compound; space group; system; functional; remark; result
niobium gallium carbide (10-10) (P63/mmc)/tin dioxide (110) (P42/mnm) junction; -; -; r2SCAN+rVV10; this method failed a lab check: work of separation; work of separation 1.99 J/m²
VZrKF7; Pnna; -; r2SCAN+U; -; site moments (V) 2.28 μB
Ba5SbTe2I2; C2/m; -; r2SCAN+rVV10; -; formation energy -1.85 eV per atom
Cu2Ti3O; P4132; -; DFT (r2SCAN); -; "field gradient Vzz (Ti) 3.12 ×10²¹ V/m²; field gradient's asymmetry (Ti) 0.78; quadrupole coupling size (Ti) 18.7 MHz; highest NQR line (Ti) 3.74 MHz; field gradient Vzz (Cu) -0.94 ×10²¹ V/m²; field gradient's asymmetry (Cu) 0.40"
OsBr3Cl; Cc; 189Os Mössbauer spectrum; r2SCAN+rVV10; -; isomer shift against a source of ¹⁸⁹Ir (Os) 0.95 mm/s
PtPd2CaB; P4mm; -; DFT (r2SCAN); -; "shear modulus 34.5 GPa; Young's modulus 95.8 GPa; Poisson ratio 0.39; density 9.73 g/cm³; hydrostatic bulk modulus 143 GPa; universal anisotropy index 1.5"
lead sulfide (110) (Fm-3m)/CaPtO3 (110) (Cmcm) interface; -; -; r2SCAN+rVV10 with HSE06 band edges; -; valence offset (film less substrate) 0.61 eV
CuLiTe; P4/nmm; -; DFT (r2SCAN); -; formation energy -0.60 eV per atom